DFT-PBEsol predicts that SnZnS2 in No. 123 has a unit-cell volume of 79.20 Å³ and a number of formula units Z of 1.
PET-OMAD-S (machine-learned potential) predicts that AgIn3P2Se2 in No. 115 has a unit-cell volume of 210.6 Å³, a number of formula units Z of 1 and a volume per atom of 26.32 Å³.
DFT-r2SCAN predicts that Fe4Ga in I4/m has a unit-cell volume of 121.7 Å³ and a number of formula units Z of 2.
r2SCAN+rVV10 gives Fr2Mg2S3 in C2/m a unit-cell volume of 421.1 Å³, a number of formula units Z of 2 and a volume per atom of 30.08 Å³.
DFT (LDA) predicts that cadmium chloride in No. 115 has a unit-cell volume (3 atoms) of 75.99 Å³.
DFT-r2SCAN gives PdHg2 in Fm-3m a unit-cell volume of 265.8 Å³ and a number of atoms in the cell of 12.
MACE-MPA-0+D3(BJ) (machine-learned potential) predicts that Ge2S3H2 in No. 148 has a unit-cell volume (hexagonal axes, Z = 12) of 1654 Å³.
DFT-r2SCAN gives zinc orthotitanate in No. 74 a unit-cell volume (28 atoms) of 301.8 Å³.